Simulation summary

Task: estimate the r2SCAN result for GdTiSbO$_6$ (P312).
Answer: EFG V$_{zz}$ (Gd) -4.30 ×10²¹ V/m², electric field gradient asymmetry η at the gadolinium nucleus 0.00, unsigned quadrupole coupling constant (QCC) of Gd 132 MHz, max. NQR freq. (Gd) 66.0 MHz, EFG V$_{zz}$ (Ti) 1.61 ×10²¹ V/m² and electric field gradient asymmetry η at the titanium nucleus 0.00

Q: What does r2SCAN give for Ti$_4$GaCN$_2$ (P6$_3$/mmc)?
A: The shear modulus μ is 151 GPa, the modulus of elasticity is 365 GPa, the negative ratio of transverse to axial strain is 0.21, the density is 5.50 g/cm^3, the bulk modulus (K) is 208 GPa and the A^U is 0.02.

Task: estimate the r2SCAN result for neutral antisite carbon on the silicon sublattice (site 2 of 7) in Sn$_8$Si$_7$C (Cm) (48-atom cell, from the pure elements) (remark: doubtful: it includes the strain energy of another functional's geometry).
Answer: formation enthalpy 1.86 eV

Q: What does r2SCAN give for Ba2HFBr2 (P-4m2, no. 115)?
A: The static relative permittivity is 8.7.

Task: estimate the r2SCAN+rVV10 result for C$_9$H$_{15}$N$_5$O$_3$ (P$\bar{1}$).
Answer: heat of formation -0.25 eV atom⁻¹

Task: estimate the r2SCAN result for TiFe6Ge6 (P6/mmm).
Answer: slope of ω(P) for the highest-energy phonon 5.2 cm-1/GPa, γ$_i$ of the highest-frequency mode 2.18 and B$_0$ 141 GPa

Task: estimate the r2SCAN result for hexagonal Co2Ge (P63/mmc).
Answer: EFG V$_{zz}$ (Ge) 5.52 ×10²¹ V/m², electric field gradient asymmetry η at the germanium nucleus 0.97, unsigned quadrupole coupling constant (QCC) of Ge 26.2 MHz and max. NQR freq. (Ge) 4.01 MHz

Task: estimate the r2SCAN result for Na$_2$PaUS$_6$ (P2$_1$/c).
Answer: n-type DOS effective mass 8.5 mₑ, effective density of states in the conduction band at 300 K 6.2e+20 cm⁻³, E(next same-spin CB) − E(lowest CB) 0.00 eV, DOS effective mass m*$_{DOS}$ (holes) 26 mₑ, effective density of states for holes at T = 300 K 3.4e+21 cm⁻³ and energy separation to the next valence band of the same spin 0.00 eV

Task: estimate the r2SCAN result for Ru$_2$SbAs$_3$ (Pm).
Answer: average Bader charge of Ru -0.07 e, average Bader charge of Sb 0.36 e and average Bader charge of As -0.07 e

Task: estimate the HSE06 result for Ba3Sc4O9 (R-3).
Answer: minimum optical phonon frequency ω$_{min}$ at the Γ point (imaginary modes negative) 55.56 cm^-1

Task: estimate the r2SCAN result for a FeCo$_2$Pd$_3$(001) slab (P4/mmm).
Answer: surface formation energy 1.73 J/m^2

Q: What does r2SCAN+rVV10 give for Tb$_3$Zn$_2$ (I4/mmm) (remark: 4f moments left out)?
A: The magnetic moment per atom is 0.00 μ_B/atom.